rhombohedral LaCu3S3 [R-3, No. 148] was studied in DFT-HSE06, where its Δn at 193 nm (HSE06 bands) equals 0.054 and its 193 nm refractive index calculated with the HSE06 hybrid functional equals 2.13.
rhombohedral BiFeO3 [R3c] was studied in DFT-HSE06, where its Δn at 193 nm (HSE06 bands) equals 0.037 and its 193 nm refractive index calculated with the HSE06 hybrid functional equals 2.38.